Simulation summary

At the PET-OMat-S (machine-learned potential) level, Mg2MnN3 (P-1) (remark: without LO-TO splitting) shows a top zone-centre optical mode of 867 cm-1. At the r2SCAN level, Cs2CaMgF6 (Fm-3m) (remark: without LO-TO splitting) shows a top zone-centre optical mode of 425 cm-1. According to r2SCAN, RbBaHgBi (F-43m) (remark: without LO-TO splitting) has a top zone-centre optical mode of 88 cm-1. At the PBEsol level, ScPdCuGe₂ (I-4m2) (-2.4% isotropic strain within the (001) plane) (remark: without LO-TO splitting) shows a top zone-centre optical mode of 309 cm-1.